{"compound": "C8H10K4O13", "space_group": "C2, No. 5", "system": "electron carriers", "method": "HSE06 with spin–orbit coupling", "remark": "The electrons are so heavy that they may hop rather than move in bands, which the calculation assumes", "S (900 K, doping 1e+18 cm⁻³) [uV/K]": -779, "S (900 K, doping 1e+19 cm⁻³) [uV/K]": -581, "S (900 K, doping 1e+20 cm⁻³) [uV/K]": -382, "S (900 K, doping 1e+21 cm⁻³) [uV/K]": -182}
{"compound": "Cd(CH4N2S)2(SCN)2·2H2O", "space_group": "P-1, No. 2", "system": "valence-band holes", "method": "HSE06 with spin–orbit coupling", "remark": "The holes are so heavy that they may hop rather than move in bands, which the calculation assumes", "S (900 K, doping 1e+18 cm⁻³) [uV/K]": 752, "S (900 K, doping 1e+19 cm⁻³) [uV/K]": 554, "S (900 K, doping 1e+20 cm⁻³) [uV/K]": 355, "S (900 K, doping 1e+21 cm⁻³) [uV/K]": 150}
{"compound": "KIO4", "space_group": "I4_1/a, No. 88", "system": "electron carriers", "method": "r2SCAN with spin–orbit coupling", "S (900 K, doping 1e+18 cm⁻³) [uV/K]": -602, "S (900 K, doping 1e+19 cm⁻³) [uV/K]": -404, "S (900 K, doping 1e+20 cm⁻³) [uV/K]": -214, "S (900 K, doping 1e+21 cm⁻³) [uV/K]": -71}
{"compound": "Cu2MgSiS4", "space_group": "I-42m, No. 121", "system": "valence-band holes", "method": "HSE06 with spin–orbit coupling", "S (900 K, doping 1e+18 cm⁻³) [uV/K]": 793, "S (900 K, doping 1e+19 cm⁻³) [uV/K]": 595, "S (900 K, doping 1e+20 cm⁻³) [uV/K]": 399, "S (900 K, doping 1e+21 cm⁻³) [uV/K]": 218}
{"compound": "BaAu2SnSe3S", "space_group": "P1, No. 1", "system": "electron carriers", "method": "HSE06 with spin–orbit coupling", "S (900 K, doping 1e+18 cm⁻³) [uV/K]": -624, "S (900 K, doping 1e+19 cm⁻³) [uV/K]": -428, "S (900 K, doping 1e+20 cm⁻³) [uV/K]": -247, "S (900 K, doping 1e+21 cm⁻³) [uV/K]": -104}
{"compound": "Ba2LaTaO6", "space_group": "R-3, No. 148", "system": "valence-band holes", "method": "r2SCAN with spin–orbit coupling", "S (900 K, doping 1e+18 cm⁻³) [uV/K]": 891, "S (900 K, doping 1e+19 cm⁻³) [uV/K]": 693, "S (900 K, doping 1e+20 cm⁻³) [uV/K]": 495, "S (900 K, doping 1e+21 cm⁻³) [uV/K]": 297}
{"compound": "Ge8Te7Se", "space_group": "R3m, No. 160", "system": "electron carriers", "method": "HSE06 with spin–orbit coupling", "S (900 K, doping 1e+18 cm⁻³) [uV/K]": 25, "S (900 K, doping 1e+19 cm⁻³) [uV/K]": -312, "S (900 K, doping 1e+20 cm⁻³) [uV/K]": -234, "S (900 K, doping 1e+21 cm⁻³) [uV/K]": -143}
{"compound": "LaZnPO", "space_group": "P4/nmm, No. 129", "system": "electron carriers", "method": "r2SCAN with spin–orbit coupling", "remark": "The undoped crystal's own electrons and holes change the coefficient by 10 μV/K or more up to 10¹⁸ per cm³ at 900 K, and the second set's often at heavier doping and lower temperature too. Those values hang on the gap, and on giving electrons and holes the same relaxation time. r2SCAN usually makes a gap too narrow. HSE06 gives these bands a gap of 1.40 eV", "S (900 K, doping 1e+18 cm⁻³) [uV/K]": -461, "S (900 K, doping 1e+19 cm⁻³) [uV/K]": -311, "S (900 K, doping 1e+20 cm⁻³) [uV/K]": -136}